Computed values

[PBEsol+DMFT] trigonal Ti3TaZn2C2 [P3m1, No. 156]: electronic heat capacity coefficient γ = 12.704 mJ/(mol K²)
[PBEsol+DMFT] cubic WIrTiAl [F-43m, No. 216], in the NbIrTiAl lattice: electronic heat capacity coefficient γ = 17.156 mJ/(mol K²)
[DFT-r2SCAN] trigonal AlSiCN [P3m1, No. 156]: vibrational entropy (50 K) = 0.4 J/(mol K), vibrational entropy (100 K) = 3.6 J/(mol K), vibrational entropy (200 K) = 18.0 J/(mol K), vibrational entropy (298 K) = 36.4 J/(mol K), vibrational entropy (600 K) = 86.8 J/(mol K), vibrational entropy (1000 K) = 132.8 J/(mol K)
[PBEsol+DMFT] orthorhombic ruthenium dinitride (RuN2) [Pnnm, No. 58], P = 9 GPa: electronic heat capacity coefficient γ = 2.832 mJ/(mol K²)
[DFT-r2SCAN] monoclinic Zr2Mn4Ga3C3 [C2/c, No. 15]: energy above hull = 40 meV/atom, cohesive energy = 5.07 eV/atom, states at Fermi level = 0.34 per eV per atom, unenhanced Sommerfeld coefficient = 9.6 mJ/(mol K²), density = 7.08 g/cm³
[DFT-r2SCAN] rhombohedral Ba2LaRh9 [R-3m, No. 166]: cohesive energy = 4.98 eV/atom, states at Fermi level = 0.92 per eV per atom, unenhanced Sommerfeld coefficient = 25.9 mJ/(mol K²), density = 9.82 g/cm³
[DFT-r2SCAN] La2Zn3Ga4Sn [P-4m2]: energy above hull = 51 meV/atom, cohesive energy = 3.21 eV/atom, states at Fermi level = 0.22 per eV per atom, unenhanced Sommerfeld coefficient = 5.3 mJ/(mol K²), density = 7.02 g/cm³, formation energy with spin-orbit coupling = -0.522 eV/atom
[DFT-r2SCAN] Zr5BiP2 [I4/mcm]: energy above hull = 0.0 meV/atom, cohesive energy = 5.76 eV/atom, states at Fermi level = 0.48 per eV per atom, unenhanced Sommerfeld coefficient = 8.96 mJ/(mol K²), density = 7.57 g/cm³, formation energy with spin-orbit coupling = -1.055 eV/atom